Computed values

Q: What does r2SCAN give for cubic Li$_{6}$AsO$_{5}$I (space group F$\bar{4}$3m)?
A: The volume is 12.0 Å³/atom.